matlockite-type calcium hydride bromide (calculated at 300 K) was studied in r²SCAN+rVV10, where its median speed (heat carriers along the worst direction) equals 1.1 km/s and its median lifetime (heat carriers along the worst direction) equals 6.3 ps.
Within r²SCAN+rVV10, PS2ScSe2 (P-1) (calculated at 300 K) is found to have a median speed (heat carriers along the worst direction) of 1.2 km/s and a median lifetime (heat carriers along the worst direction) of 21 ps.
Within DFT-r2SCAN, O5Pr2Ti (Pnma) (calculated at 600 K) is found to have a median speed (heat carriers along the worst direction) of 2.4 km/s and a median lifetime (heat carriers along the worst direction) of 8.8 ps.
Within DFT-r2SCAN, O8TlV3 (P21/m) (calculated at 300 K) is found to have a median speed (heat carriers along the worst direction) of 1.0 km/s and a median lifetime (heat carriers along the worst direction) of 2.2 ps.
MoO5P (P4/n) (calculated at 300 K) was studied in r²SCAN+U+rVV10, where its median speed (heat carriers along the worst direction) equals 2.1 km/s and its median lifetime (heat carriers along the worst direction) equals 11 ps.
ordered Sn0.5Ge0.5Te (R3m) (calculated at 300 K) was studied in r²SCAN+rVV10, where its median speed (heat carriers along the best direction) equals 0.97 km/s and its median lifetime (heat carriers along the best direction) equals 15 ps.
Within r²SCAN+rVV10, Ca3S7Sn2 (P63) (calculated at 600 K) is found to have a median speed (heat carriers along the worst direction) of 1.7 km/s and a median lifetime (heat carriers along the worst direction) of 13 ps.
Within r²SCAN+rVV10, palladium dioxide (PdO2) (R-3m) (calculated at 300 K) is found to have a median speed (heat carriers along the best direction) of 4.1 km/s and a median lifetime (heat carriers along the best direction) of 33 ps.
MgCdTe2 (Pm) (at 300 K) was studied in r²SCAN+rVV10, where its median speed (heat carriers along the worst direction) equals 0.81 km/s and its median lifetime (heat carriers along the worst direction) equals 55 ps.
CaTa2O6 (P42/mnm) (at 300 K) was studied in DFT-r2SCAN, where its median speed (heat carriers) equals 2.9 km/s.
FeO5Sr2Y (Cmc21) (calculated at 600 K) was studied in r²SCAN+U, where its median speed (heat carriers along the worst direction) equals 1.9 km/s and its median lifetime (heat carriers along the worst direction) equals 3.4 ps.
Within r²SCAN+rVV10, BrH2Sc (R-3m) (calculated at 300 K) is found to have a median speed (heat carriers along the best direction) of 2.4 km/s and a median lifetime (heat carriers along the best direction) of 6.0 ps.
Within DFT-r2SCAN, BaSrTa2O7 (Immm) (at 600 K) is found to have a median speed (heat carriers along the best direction) of 2.1 km/s and a median lifetime (heat carriers along the best direction) of 1.5 ps.
Within DFT-r2SCAN, LaOSbZn (P4/nmm) (calculated at 300 K) is found to have a median speed (heat carriers along the worst direction) of 1.3 km/s and a median lifetime (heat carriers along the worst direction) of 19 ps.
SrMn2AsP (I4mm) (at 600 K) was studied in DFT-r2SCAN, where its median speed (heat carriers along the worst direction) equals 1.9 km/s and its median lifetime (heat carriers along the worst direction) equals 4.9 ps.
B2K2Se7 (C2/c) (calculated at 600 K) was studied in r²SCAN+rVV10, where its median speed (heat carriers along the best direction) equals 1.4 km/s and its median lifetime (heat carriers along the best direction) equals 4.5 ps.
monoclinic silicon arsenide (calculated at 300 K) was studied in r²SCAN+rVV10, where its median speed (heat carriers along the best direction) equals 2.3 km/s and its median lifetime (heat carriers along the best direction) equals 43 ps.
Within DFT-r2SCAN, ordered Ga0.5Al0.5O (R-3m) (calculated at 600 K) (remark: These force constants put the top of the spectrum at 736 cm⁻¹, where frozen waves give 822, so the fit is doubtful) is found to have a median speed (heat carriers along the worst direction) of 4.1 km/s and a median lifetime (heat carriers along the worst direction) of 17 ps.
Within r²SCAN+U, H6LiMn3O24Se8 (R-3) (calculated at 300 K) is found to have a median speed (heat carriers) of 2.1 km/s.
CuFO3Ta (P-1) (calculated at 300 K) was studied in DFT-r2SCAN, where its median speed (heat carriers along the worst direction) equals 1.3 km/s and its median lifetime (heat carriers along the worst direction) equals 10 ps.
Within r²SCAN+rVV10, YSbSe3 (P21/m) (at 600 K) is found to have a median speed (heat carriers along the worst direction) of 1.1 km/s and a median lifetime (heat carriers along the worst direction) of 36 ps.
Cl2Gd2Ge (P-3m1) (calculated at 600 K) was studied in r²SCAN+rVV10, where its median speed (heat carriers along the worst direction) equals 0.72 km/s and its median lifetime (heat carriers along the worst direction) equals 19 ps.
Within DFT-r2SCAN, Sr2CuO2Cl2 (I4/mmm) (at 300 K) is found to have a median speed (heat carriers along the best direction) of 2.5 km/s and a median lifetime (heat carriers along the best direction) of 5.2 ps.
Within r²SCAN+rVV10, 1T-hafnium diselenide (calculated at 600 K) is found to have a median speed (heat carriers along the best direction) of 2.0 km/s and a median lifetime (heat carriers along the best direction) of 9.9 ps.
Mn4N12OP6 (I-43m) (calculated at 300 K) was studied in DFT-r2SCAN, where its median speed (heat carriers) equals 4.1 km/s.
AlInS2Se (Cmc21) (calculated at 600 K) was studied in r²SCAN+rVV10, where its median speed (heat carriers along the best direction) equals 1.8 km/s and its median lifetime (heat carriers along the best direction) equals 7.6 ps.
ditellurium pentoxide (Te2O5) (P21) (calculated at 600 K) was studied in DFT-r2SCAN, where its median speed (heat carriers along the best direction) equals 2.0 km/s and its median lifetime (heat carriers along the best direction) equals 7.8 ps.
Within r²SCAN+U, tavorite-type lithium iron fluorosulphate (calculated at 300 K) is found to have a median speed (heat carriers) of 2.7 km/s.
BaNaO9P3 (P212121) (calculated at 300 K) was studied in DFT-r2SCAN, where its median speed (heat carriers) equals 2.3 km/s.
Within r²SCAN+rVV10, FRhS (P3m1) (calculated at 600 K) is found to have a median speed (heat carriers along the worst direction) of 1.3 km/s and a median lifetime (heat carriers along the worst direction) of 20 ps.
VSb2O5 (Pnma) (at 600 K) was studied in r²SCAN+U, where its median speed (heat carriers along the worst direction) equals 1.1 km/s and its median lifetime (heat carriers along the worst direction) equals 3.1 ps.
CsTe3YZn (Cmcm) (calculated at 300 K) was studied in r²SCAN+rVV10, where its median speed (heat carriers along the worst direction) equals 0.76 km/s and its median lifetime (heat carriers along the worst direction) equals 12 ps.